Crystal  Symmetry  Case  Method  Result
K$_{2}$NaIrH$_{6}$  Fm$\bar{3}$m  193Ir Mössbauer parameters  r2SCAN  Ir isomer shift δ (vs. Ir metal) -0.01 mm/s; quadrupole splitting (QS) at the Ir site 0.00 mm/s
Y$_{3}$Mg$_{2}$RhIr$_{2}$Zn  Amm2  193Ir Mössbauer parameters  r2SCAN  Ir isomer shift δ (vs. Ir metal) 2.21 mm/s
NbRuRhIr  Pmmm  193Ir Mössbauer parameters  r2SCAN  Ir isomer shift δ (vs. Ir metal) 1.17 mm/s
IrBi3  Im-3, cubic  193Ir Mössbauer effect  r2SCAN+rVV10  Ir isomer shift δ (vs. Ir metal) -0.68 mm/s
CuMnIrS$_{4}$  Imma  193Ir Mössbauer parameters  r2SCAN  Ir isomer shift δ (vs. Ir metal) -0.71 mm/s
IrPtIn$_{2}$  P4/mmm  193Ir Mössbauer parameters  r2SCAN  Ir isomer shift δ (vs. Ir metal) -1.23 mm/s
Sr$_{3}$ScIrO$_{6}$  R$\bar{3}$c  193Ir Mössbauer parameters  r2SCAN  Ir isomer shift δ (vs. Ir metal) -1.54 mm/s
LaIrAsF  P4/nmm  193Ir Mössbauer spectrum  r2SCAN  Ir isomer shift δ (vs. Ir metal) -0.85 mm/s
Mg4IrBi  C2/c, monoclinic  193Ir Mössbauer effect  r2SCAN  Ir isomer shift δ (vs. Ir metal) 0.38 mm/s
HfZrNiIr  F$\bar{4}$3m  193Ir Mössbauer parameters  r2SCAN  Ir isomer shift δ (vs. Ir metal) 2.30 mm/s; quadrupole splitting (QS) at the Ir site 0.00 mm/s
Rh$_{12}$IrPt$_{3}$  P4/mmm  193Ir Mössbauer parameters  r2SCAN  Ir isomer shift δ (vs. Ir metal) 0.73 mm/s